Compound, Symmetry, Case, Functional, Remark, Result
BaCO₃, "Pmmn, orthorhombic", "v_{C}[0] defect, C-rich", r²SCAN, -, defect formation enthalpy ΔH_f 6.48 eV
a-Zr₆₆Pd₂₁N₁₃, -, -, r²SCAN, a learned potential made the glass, density d 7.36 g cm⁻³
Cu3TaTe4, P-43m, Dy on Cu's site, HSE06, 4f levels left out, (+2/+1) charge transition level above the VBM 0.42 eV; (+2/+1) charge transition level below the CBM 1.30 eV; (+1/0) charge transition level above the VBM 1.17 eV; donor ionization energy (+1/0) 0.55 eV; acceptor ionization energy (0/-1) 1.56 eV; (0/-1) charge transition level below the CBM 0.16 eV
K₂Pb₂S₆U, "C2/m, monoclinic", -, HSE06, -, computed band gap 1.99 eV